Calculated properties

Calculations on orthorhombic Sc3Te (space group Cmcm, No. 63) with DFT-r2SCAN yield an abs(m_spin) on Sc (SOC) of 0.22 μB and a net spin magnetisation including spin-orbit coupling of 1.12 μB per formula unit.
Calculations on cubic Cr2MoW (space group Fm-3m, No. 225) with DFT-r2SCAN yield an abs(m_spin) on W (SOC) of 0.21 μB, an abs(m_spin) on Mo (SOC) of 0.25 μB, an abs(m_spin) on Cr (SOC) of 0.42 μB and a net spin magnetisation including spin-orbit coupling of 0.27 μB per formula unit.
With r²SCAN+U+rVV10, we obtain for SrPb2MnCl8 (space group P2/m) an abs(m_spin) on Mn (SOC) of 4.51 μB.
With DFT-r2SCAN, we obtain for monoclinic Pt2IrRh4Fe (space group P2/m, No. 10) an abs(m_spin) on Fe (SOC) of 3.31 μB.
With DFT-r2SCAN, we obtain for CuAuF6 (space group P21/c) an abs(m_spin) on Cu (SOC) of 0.92 μB, an abs(m_spin) on Au (SOC) of 0.66 μB and a net spin magnetisation including spin-orbit coupling of 0.07 μB per formula unit.
With r²SCAN+rVV10, we obtain for Na2ScNpTe4 (space group P2/m) an abs(m_spin) on Np (SOC) of 3.64 μB.
With r²SCAN+U, we obtain for orthorhombic IrSc2CoO8 (space group Cmmm, No. 65) an abs(m_spin) on Co (SOC) of 2.77 μB, an abs(m_spin) on Ir (SOC) of 0.58 μB and a net spin magnetisation including spin-orbit coupling of 2.17 μB per formula unit.
With r²SCAN+U, we obtain for trigonal NpRhYO6 (space group P-31c, No. 163) an abs(m_spin) on Np (SOC) of 1.02 μB.
With r²SCAN+U, we obtain for monoclinic NpIn2I4Br2 (space group C2/m, No. 12) an abs(m_spin) on Np (SOC) of 2.90 μB.
Calculations on monoclinic USc2Li3Se6 (space group C2/m, No. 12) with DFT-r2SCAN yield an abs(m_spin) on U (SOC) of 2.40 μB.
Calculations on GeWF6 (space group R-3) with r²SCAN+U yield an abs(m_spin) on W (SOC) of 0.93 μB.
With r²SCAN+rVV10, we obtain for monoclinic Ta2CrHg2Se6 (space group C2/m, No. 12) an abs(m_spin) on Cr (SOC) of 2.64 μB, an abs(m_spin) on Ta (SOC) of 0.22 μB and a net spin magnetisation including spin-orbit coupling of 2.02 μB per formula unit.
Calculations on TlNpSe2F (space group P21/m) with r²SCAN+rVV10 yield an abs(m_spin) on Np (SOC) of 2.40 μB.
With r²SCAN+rVV10, we obtain for C12H14Cl6N2Pu (space group P-1) an abs(m_spin) on Pu (SOC) of 3.66 μB and a net spin magnetisation including spin-orbit coupling of 3.86 μB per formula unit.
Calculations on tetragonal MnMg4Te5 (space group I-4, No. 82) with r²SCAN+rVV10 yield an abs(m_spin) on Mn (SOC) of 4.41 μB.
With r²SCAN+rVV10, we obtain for rhombohedral CsCmTe2 (space group R-3m, No. 166) a Cm-site μ_spin magnitude (incl. SO coupling) of 6.69 μB.
Calculations on trigonal ZrFeI6 (space group P-31m, No. 162) with r²SCAN+U+rVV10 yield an abs(m_spin) on Fe (SOC) of 3.63 μB.
Calculations on tetragonal PtNi15Fe4 (space group P4/mmm, No. 123) with DFT-r2SCAN yield an abs(m_spin) on Fe (SOC) of 3.15 μB, an abs(m_spin) on Ni (SOC) of 0.77 μB, an abs(m_spin) on Pt (SOC) of 0.22 μB and a net spin magnetisation including spin-orbit coupling of 22.93 μB per formula unit.
With DFT-r2SCAN, we obtain for tetragonal RuTlCs2OF5 (space group I4mm, No. 107) an abs(m_spin) on Ru (SOC) of 0.90 μB and an abs(m_spin) on O (SOC) of 0.42 μB.
Calculations on tetragonal PtFe2Cr (space group P4/mmm, No. 123) with DFT-r2SCAN yield an abs(m_spin) on Cr (SOC) of 3.20 μB, an abs(m_spin) on Fe (SOC) of 2.79 μB and a net spin magnetisation including spin-orbit coupling of 1.94 μB per formula unit.
Calculations on tetragonal Cu2Tl2NaF7 (space group I4/mmm, No. 139) with DFT-r2SCAN yield an abs(m_spin) on Cu (SOC) of 0.74 μB.
With DFT-r2SCAN, we obtain for monoclinic W2EuKO8 (space group C2/c, No. 15) an abs(m_spin) on Eu (SOC) of 5.89 μB.
With r²SCAN+rVV10, we obtain for cubic AmAgCs2Br6 (space group Fm-3m, No. 225) an abs(m_spin) on Am (SOC) of 5.66 μB.
Calculations on Pa2NiBi4 (space group P-4m2) with r²SCAN+rVV10 yield an abs(m_spin) on Pa (SOC) of 0.39 μB.
With DFT-r2SCAN, we obtain for orthorhombic IrNpCu2O8 (space group Cmmm, No. 65) an abs(m_spin) on Cu (SOC) of 0.72 μB, an abs(m_spin) on Np (SOC) of 0.20 μB and an abs(m_spin) on Ir (SOC) of 0.37 μB.
With DFT-r2SCAN, we obtain for rhombohedral InBi2CaO6 (space group R3, No. 146) an abs(m_spin) on O (SOC) of 0.13 μB and a net spin magnetisation including spin-orbit coupling of 1.00 μB per formula unit.
With DFT-r2SCAN, we obtain for monoclinic Np2RbF8 (space group C2/m, No. 12) an abs(m_spin) on Np (SOC) of 2.93 μB and a net spin magnetisation including spin-orbit coupling of 6.74 μB per formula unit.
Calculations on RbK2PuBr6 (space group P21/c) with r²SCAN+rVV10 yield an abs(m_spin) on Pu (SOC) of 4.63 μB and a net spin magnetisation including spin-orbit coupling of 4.86 μB per formula unit.
Calculations on Ta2Mn3Si (space group P63/mmc) with DFT-r2SCAN yield an abs(m_spin) on Mn (SOC) of 2.00 μB.
With DFT-r2SCAN, we obtain for PdHfF6 (space group P-31c) an abs(m_spin) on Pd (SOC) of 1.46 μB.
Calculations on orthorhombic SnPd5Ti6 (space group Immm, No. 71) with DFT-r2SCAN yield an abs(m_spin) on Ti (SOC) of 0.70 μB.
Calculations on CuUCl6 (space group C2/m) with r²SCAN+rVV10 yield an abs(m_spin) on U (SOC) of 1.08 μB and a net spin magnetisation including spin-orbit coupling of 0.93 μB per formula unit.